Within r²SCAN+rVV10, pyrite-type MgSe2 (space group Pa-3) is found to have an effective mass of the large electron polaron of 0.790 m_0, a Fröhlich polaron coupling constant αe of conduction-band electrons of 0.86, a binding energy of the large electron polaron of 32.1 meV, a Fröhlich coupling constant for holes of 1.07, a large-polaron binding energy Ep (holes) of 39.8 meV and a mode-averaged longitudinal polar-optical phonon energy of 37 meV.
Within DFT-PBEsol, cubic TlK2SbS3 (space group P213) is found to have a pressure coefficient of the mean refractive index of 151.85 10⁻³ per GPa, a stress-optical constant C_max of 75.95 per TPa, a maximum acousto-optic figure of merit M2 for longitudinal waves of 513.53 10⁻¹⁵ s³/kg and a highest value of the Brillouin figure n⁷p²/(ρv) of 3830.5 10⁻⁹ m² s/kg.
WNiSi (space group Cmcm) was studied in DFT (r2SCAN), where its incompressibility equals 290 GPa.
wurtzite ZnS (+1.5% biaxial strain in the (0001) plane) was studied in PET-OMat-S (machine-learned potential), where its elastic strain energy equals 4.181 meV per atom and its avg. in-plane stress (+ = tension) equals 2.119 GPa.